Simulation summary

We ran PET-MAD-S 1.6 (machine-learned potential) on In2Ga3As5 [I-4m2] and found that its unit cell volume (20 atoms) is 500.2 Å³.
When BaBi2Ta2O9 [I4/mmm] is calculated with HSE06, the unit cell volume is 383.0 Å³ and the number of formula units Z is 2.
When Sr2DyPuO6 [P21/c] is calculated with r²SCAN+U, the unit cell volume is 303.8 Å³ and the number of atoms in the cell is 20.
We ran r²SCAN on RbAu [P63/mmc] and found that its unit cell volume is 148.2 Å³ and its number of atoms in the cell is 4.
When Hf4N4SO [Cmmm] is calculated with SevenNet-l3i5 (machine-learned potential), the unit cell volume is 375.5 Å³, the number of atoms in the cell is 20 and the volume per atom is 18.77 Å³.
When La2Ru2Ge2C [C2/m] is calculated with r²SCAN, the unit cell volume is 276.9 Å³, the number of formula units Z is 2 and the volume per atom is 19.78 Å³.
When CuAuMg6Zn4 [Imm2] is calculated with PBEsol, the unit cell volume (Z = 2) is 405.1 Å³.
We ran r²SCAN on HfTa3Si2C6 [P3m1] and found that its unit cell volume is 158.1 Å³, its number of formula units Z is 1 and its volume per atom is 13.17 Å³.